First-principles data

r2SCAN+rVV10 with HSE06 band edges run on hexagonal CoSn(10-10)/orthorhombic KCuO2(110) (remark: this method failed a lab check: a barrier's change between two metals on one substrate) finished: electron injection barrier = 0.55 eV, hole injection barrier = 2.40 eV
r2SCAN+rVV10 run on BrClHTm in #186 (remark: 4f levels left out) finished: energy above hull (E_hull) = 2 meV/atom, D_calc = 5.97 g/cc